Computed values

Mn8Si2B3 (Pmmn) by r²SCAN (remark: the magnetic order is undecided) -> total spin moment per formula unit 0.00 μB
Y₂CuGaTe₄ (R3m) by r2SCAN+rVV10 -> total spin moment per formula unit 0.00 μB